Computed values

| Crystal | Space group | Functional | Result |
|---|---|---|---|
| tetragonal BaPtSn₃ | No. 107 | r2SCAN meta-GGA | average Bader charge of Ba 1.27 e; average Bader charge of Pt -1.30 e; average Bader charge of Sn 0.01 e |
| monoclinic La₆Te₃SeS₂ | No. 12 | r2SCAN+rVV10 | average Bader charge of La 1.50 e; average Bader charge of Te -1.37 e; average Bader charge of Se -1.56 e; average Bader charge of S -1.66 e |
| rhombohedral Sc₄NiZn₂Ga | No. 166 | r2SCAN meta-GGA | average Bader charge of Sc 1.45 e; average Bader charge of Ni -1.82 e; average Bader charge of Zn -1.23 e; average Bader charge of Ga -1.54 e |
| rhombohedral Rb₂KCrI₆ | No. 148 | r2SCAN+U+rVV10 | average Bader charge of Rb 0.85 e; average Bader charge of K 0.81 e; average Bader charge of Cr 1.29 e; average Bader charge of I -0.63 e |
| monoclinic Mg₄Ir₂B₃ | No. 12 | r2SCAN meta-GGA | average Bader charge of Mg 1.60 e; average Bader charge of Ir -2.36 e; average Bader charge of B -0.56 e |
| In3AlSb4 | P-43m | r2SCAN+rVV10 | average Bader charge of In 0.53 e; average Bader charge of Al 1.77 e; average Bader charge of Sb -0.84 e |
| hexagonal Hf₃AuC₂ | No. 194 | r2SCAN meta-GGA | average Bader charge of Hf 1.90 e; average Bader charge of Au -1.37 e; average Bader charge of C -2.17 e |
| tetragonal Rh₂CoAl | No. 123 | r2SCAN meta-GGA | average Bader charge of Rh -1.28 e; average Bader charge of Co 0.44 e; average Bader charge of Al 2.11 e |
| trigonal Ag₂Zn | No. 164 | r2SCAN meta-GGA | average Bader charge of Ag -0.13 e; average Bader charge of Zn 0.27 e |
| orthorhombic Y₃Au₄Al₄ | No. 71 | r2SCAN meta-GGA | average Bader charge of Y 1.74 e; average Bader charge of Au -2.81 e; average Bader charge of Al 1.50 e |
| triclinic C₁₅H₁₁IO₄ | No. 2 | r2SCAN+rVV10 | average Bader charge of C 0.25 e; average Bader charge of H 0.07 e; average Bader charge of O -1.19 e; average Bader charge of I 0.15 e |
| tetragonal BaPt₂In₂ | No. 139 | r2SCAN meta-GGA | average Bader charge of Ba 1.33 e; average Bader charge of Pt -1.19 e; average Bader charge of In 0.53 e |
| monoclinic Sc₅TaN₆ | No. 12 | r2SCAN meta-GGA | average Bader charge of Sc 1.81 e; average Bader charge of Ta 2.34 e; average Bader charge of N -1.90 e |
| trigonal MgIr₂O₆ | No. 150 | r2SCAN meta-GGA | average Bader charge of Mg 1.75 e; average Bader charge of Ir 2.05 e; average Bader charge of O -0.98 e |
| cubic Cu₃ZnCr₄O₁₂ | No. 204 | r2SCAN+U | average Bader charge of Cu 1.25 e; average Bader charge of Zn 1.39 e; average Bader charge of Cr 1.99 e; average Bader charge of O -1.09 e |
| orthorhombic Ba₂CdBiSb | No. 36 | r2SCAN+rVV10 | average Bader charge of Ba 1.28 e; average Bader charge of Cd 0.10 e; average Bader charge of Bi -1.33 e; average Bader charge of Sb -1.34 e |